Computed values

Task: estimate the r2SCAN result for RaNb₂O₆ (#14).
Answer: phonon cut-off frequency ν_max 884 cm⁻¹, highest zone-center longitudinal optical phonon frequency 843 cm⁻¹, average phonon wavenumber 344 cm⁻¹, Debye temperature from the first moment of the phonon density of states 660 K, maximum phonon gap 0 cm⁻¹ and energy of zero-point lattice vibrations 64.0 meV per atom